r²SCAN+U gives Bi2CoMnO6 [C2/c] a number of electrons in occupied 3d states per Mn atom of 4.8, a normalized first moment of the occupied Mn 3d projected density of states about the VBM of -4.16 eV, a number of electrons in occupied 2p states per O atom of 5.0 and a normalized first moment of the occupied O 2p projected density of states about the VBM of -3.01 eV.

DFT-r2SCAN gives K₂LiPdF₆ [I4/mmm] a number of electrons in occupied 3p states per K atom of 6.0, a normalized first moment of the occupied K 3p projected density of states about the VBM of -11.58 eV, a number of electrons in occupied 4d states per Pd atom of 7.9, a normalized first moment of the occupied Pd 4d projected density of states about the VBM of -3.22 eV, a number of electrons in occupied 2p states per F atom of 5.7 and a normalized first moment of the occupied F 2p projected density of states about the VBM of -3.66 eV.

DFT-r2SCAN gives Mg6RhGa12 [R-3] a number of electrons in occupied 4d states per Rh atom of 8.5, an occupied Rh 4d band centre relative to EF of -3.20 eV, a number of electrons in occupied 4s states per Ga atom of 1.3, an occupied Ga 4s band centre relative to EF of -6.30 eV, a number of electrons in occupied 4p states per Ga atom of 2.4 and an occupied Ga 4p band centre relative to EF of -3.75 eV.

DFT-r2SCAN predicts that Ba₃EuIr₂O₉ [C2/c] has a number of electrons in occupied 5p states per Ba atom of 5.9, an occupied Ba 5p band centre relative to EF of -12.26 eV, a number of electrons in occupied 5d states per Eu atom of 1.3, an occupied Eu 5d band centre relative to EF of -3.63 eV, a number of electrons in occupied 4f states per Eu atom of 6.3 and an occupied Eu 4f band centre relative to EF of -1.01 eV.

DFT-r2SCAN gives La₂PtCu₄Ga₃ [P-4m2] a number of electrons in occupied 3d states per Cu atom of 9.7, an occupied Cu 3d band centre relative to EF of -3.20 eV, a number of electrons in occupied 4s states per Ga atom of 1.3, an occupied Ga 4s band centre relative to EF of -6.44 eV, a number of electrons in occupied 4p states per Ga atom of 2.5 and an occupied Ga 4p band centre relative to EF of -2.48 eV.

DFT-r2SCAN predicts that Zr₆AgBi [Fmmm] has a number of electrons in occupied 6p states per Bi atom of 3.6 and an occupied Bi 6p band centre relative to EF of -3.48 eV.

DFT-r2SCAN gives Ba₃Cu₂Ga₉ [Immm] a number of electrons in occupied 5p states per Ba atom of 5.9, an occupied Ba 5p band centre relative to EF of -13.86 eV, a number of electrons in occupied 3d states per Cu atom of 9.7, an occupied Cu 3d band centre relative to EF of -3.49 eV, a number of electrons in occupied 4s states per Ga atom of 1.2 and an occupied Ga 4s band centre relative to EF of -6.27 eV.

DFT-r2SCAN gives LaAu₆ [C2/c] a number of electrons in occupied 5d states per La atom of 2.2, an occupied La 5d band centre relative to EF of -3.42 eV, a number of electrons in occupied 4f states per La atom of 0.2, an occupied La 4f band centre relative to EF of -2.79 eV, a number of electrons in occupied 5d states per Au atom of 9.7 and an occupied Au 5d band centre relative to EF of -4.48 eV.